DFT results

K4PdPtS4 (Cm)
functional: N12
energy of mixing from K2PdS2 and K2PtS2 in the Cmc21 structure: 0.014 meV/atom